Computed values

Task: estimate the r2SCAN+rVV10 result for Tb2OBr3 (C2/m) (remark: 4f moments left out).
Answer: net moment of a free layer 0 μB per nm²